{"compound": "hexagonal Er5Sb3", "space_group": "P6_3/mcm", "method": "r2SCAN+rVV10", "mean Bader charge on erbium atoms [e]": 1.18, "mean Bader charge on antimony atoms [e]": -1.96}
{"compound": "orthorhombic BiN2F5", "space_group": "Immm", "method": "r2SCAN+rVV10", "mean Bader charge on bismuth atoms [e]": 3.00, "mean Bader charge on nitrogen atoms [e]": 0.00, "mean Bader charge on fluorine atoms [e]": -0.60}
{"compound": "cubic ZnCu4La", "space_group": "F-43m", "method": "r²SCAN", "mean Bader charge on lanthanum atoms [e]": 1.36, "mean Bader charge on copper atoms [e]": -0.31, "mean Bader charge on zinc atoms [e]": -0.10}
{"compound": "monoclinic PaPbTl2Br8", "space_group": "P2/m", "method": "r2SCAN+rVV10", "mean Bader charge on thallium atoms [e]": 0.70, "mean Bader charge on lead atoms [e]": 1.22, "mean Bader charge on protactinium atoms [e]": 2.31, "mean Bader charge on bromine atoms [e]": -0.62}
{"compound": "orthorhombic ScMgRbF6", "space_group": "Imma", "method": "r²SCAN", "mean Bader charge on rubidium atoms [e]": 0.94, "mean Bader charge on magnesium atoms [e]": 1.80, "mean Bader charge on scandium atoms [e]": 2.25, "mean Bader charge on fluorine atoms [e]": -0.83}
{"compound": "monoclinic NpU2Rb3Te6", "space_group": "C2/m", "method": "r2SCAN+rVV10", "mean Bader charge on rubidium atoms [e]": 0.78, "mean Bader charge on uranium atoms [e]": 1.72, "mean Bader charge on neptunium atoms [e]": 1.68, "mean Bader charge on tellurium atoms [e]": -1.24}
{"compound": "In3GaSn3", "space_group": "P-1", "method": "r²SCAN", "mean Bader charge on indium atoms [e]": 0.14, "mean Bader charge on gallium atoms [e]": -0.08, "mean Bader charge on tin atoms [e]": -0.11}
{"compound": "orthorhombic Zn3MgSr3", "space_group": "Cmcm", "method": "r²SCAN", "mean Bader charge on strontium atoms [e]": 1.23, "mean Bader charge on magnesium atoms [e]": 0.62, "mean Bader charge on zinc atoms [e]": -1.43}
{"compound": "hexagonal CsC8", "space_group": "P6/mmm", "method": "r²SCAN", "mean Bader charge on cesium atoms [e]": 0.73, "mean Bader charge on carbon atoms [e]": -0.09}
{"compound": "orthorhombic Ir3Zr2Si5", "space_group": "Ibam", "method": "r²SCAN", "mean Bader charge on zirconium atoms [e]": 1.73, "mean Bader charge on iridium atoms [e]": -2.59, "mean Bader charge on silicon atoms [e]": 0.86}
{"compound": "triclinic C18H14N4O3", "space_group": "P-1", "method": "r2SCAN+rVV10", "mean Bader charge on carbon atoms [e]": 0.23, "mean Bader charge on hydrogen atoms [e]": 0.17, "mean Bader charge on oxygen atoms [e]": -0.88, "mean Bader charge on nitrogen atoms [e]": -0.97}
{"compound": "tetragonal BiGa2Pd9", "space_group": "P4/mmm", "method": "r²SCAN", "mean Bader charge on palladium atoms [e]": -0.23, "mean Bader charge on gallium atoms [e]": 0.68, "mean Bader charge on bismuth atoms [e]": 0.72}
{"compound": "BaCa2PtO5", "space_group": "Immm", "method": "r²SCAN", "mean Bader charge on barium atoms [e]": 1.56, "mean Bader charge on calcium atoms [e]": 1.57, "mean Bader charge on platinum atoms [e]": 1.58, "mean Bader charge on oxygen atoms [e]": -1.25}
{"compound": "rhombohedral PtIrBa6", "space_group": "R-3", "method": "r²SCAN", "mean Bader charge on barium atoms [e]": 0.72, "mean Bader charge on iridium atoms [e]": -2.30, "mean Bader charge on platinum atoms [e]": -2.00}
{"compound": "monoclinic SrZnSe2O6", "space_group": "P2_1/c", "method": "r²SCAN", "mean Bader charge on strontium atoms [e]": 1.70, "mean Bader charge on zinc atoms [e]": 1.38, "mean Bader charge on selenium atoms [e]": 2.05, "mean Bader charge on oxygen atoms [e]": -1.20}
{"compound": "Mg6Ir2Cu", "space_group": "P-3m1", "method": "r²SCAN", "mean Bader charge on magnesium atoms [e]": 1.52, "mean Bader charge on iridium atoms [e]": -4.01, "mean Bader charge on copper atoms [e]": -1.11}
{"compound": "orthorhombic SnAgLaSe3", "space_group": "Pnma", "method": "r2SCAN+rVV10", "mean Bader charge on silver atoms [e]": 0.22, "mean Bader charge on lanthanum atoms [e]": 1.84, "mean Bader charge on tin atoms [e]": 0.97, "mean Bader charge on selenium atoms [e]": -1.01}
{"compound": "BaSr2Ga2", "space_group": "P4/mbm", "method": "r²SCAN", "mean Bader charge on barium atoms [e]": 0.52, "mean Bader charge on strontium atoms [e]": 1.26, "mean Bader charge on gallium atoms [e]": -1.52}
{"compound": "rhombohedral TiIn2MnO6", "space_group": "R3", "method": "r2SCAN+U", "mean Bader charge on manganese atoms [e]": 1.54, "mean Bader charge on indium atoms [e]": 1.97, "mean Bader charge on titanium atoms [e]": 2.37, "mean Bader charge on oxygen atoms [e]": -1.31}
{"compound": "orthorhombic MnCs2Br4", "space_group": "Pnma", "method": "r2SCAN+U+rVV10", "mean Bader charge on cesium atoms [e]": 0.86, "mean Bader charge on manganese atoms [e]": 1.27, "mean Bader charge on bromine atoms [e]": -0.75}
{"compound": "monoclinic CdAsCl", "space_group": "P2_1/m", "method": "r2SCAN+rVV10", "mean Bader charge on cadmium atoms [e]": 0.84, "mean Bader charge on arsenic atoms [e]": -0.22, "mean Bader charge on chlorine atoms [e]": -0.62}
{"compound": "orthorhombic SnCuPtNi", "space_group": "Pmmm", "method": "r²SCAN", "mean Bader charge on nickel atoms [e]": -0.01, "mean Bader charge on platinum atoms [e]": -0.90, "mean Bader charge on copper atoms [e]": 0.16, "mean Bader charge on tin atoms [e]": 0.75}
{"compound": "tetragonal OsRb2Cl5F", "space_group": "I4mm", "method": "r2SCAN+rVV10", "mean Bader charge on rubidium atoms [e]": 0.88, "mean Bader charge on osmium atoms [e]": 1.67, "mean Bader charge on chlorine atoms [e]": -0.56, "mean Bader charge on fluorine atoms [e]": -0.64}
{"compound": "Sr2YCu2NiO7", "space_group": "Ima2", "method": "r2SCAN+U", "mean Bader charge on strontium atoms [e]": 1.61, "mean Bader charge on yttrium atoms [e]": 2.24, "mean Bader charge on copper atoms [e]": 1.11, "mean Bader charge on nickel atoms [e]": 1.41, "mean Bader charge on oxygen atoms [e]": -1.30}
{"compound": "tetragonal Pt2BaGe2", "space_group": "I4/mmm", "method": "r²SCAN", "mean Bader charge on barium atoms [e]": 1.33, "mean Bader charge on platinum atoms [e]": -1.01, "mean Bader charge on germanium atoms [e]": 0.35}
{"compound": "tetragonal Zn4Mg4Ba5", "space_group": "I4/m", "method": "r²SCAN", "mean Bader charge on barium atoms [e]": 0.89, "mean Bader charge on magnesium atoms [e]": 0.81, "mean Bader charge on zinc atoms [e]": -1.92}
{"compound": "tetragonal La3PN5", "space_group": "I4/mcm", "method": "r²SCAN", "mean Bader charge on lanthanum atoms [e]": 1.94, "mean Bader charge on phosphorus atoms [e]": 3.50, "mean Bader charge on nitrogen atoms [e]": -1.86}
{"compound": "ZnIn4", "space_group": "I4/m", "method": "r²SCAN", "mean Bader charge on zinc atoms [e]": -0.08, "mean Bader charge on indium atoms [e]": 0.02}
{"compound": "monoclinic AuSbSe", "space_group": "Pm", "method": "r²SCAN", "mean Bader charge on gold atoms [e]": -0.29, "mean Bader charge on antimony atoms [e]": 0.74, "mean Bader charge on selenium atoms [e]": -0.44}
{"compound": "orthorhombic Au3Ag3Mg2", "space_group": "Immm", "method": "r²SCAN", "mean Bader charge on magnesium atoms [e]": 1.61, "mean Bader charge on silver atoms [e]": -0.21, "mean Bader charge on gold atoms [e]": -0.87}
{"compound": "rhombohedral NbInF6", "space_group": "R-3m", "method": "r²SCAN", "mean Bader charge on indium atoms [e]": 0.99, "mean Bader charge on niobium atoms [e]": 3.14, "mean Bader charge on fluorine atoms [e]": -0.69}
{"compound": "orthorhombic VNiTe2", "space_group": "Cmce", "method": "r2SCAN+rVV10", "mean Bader charge on nickel atoms [e]": -0.26, "mean Bader charge on vanadium atoms [e]": 1.09, "mean Bader charge on tellurium atoms [e]": -0.42}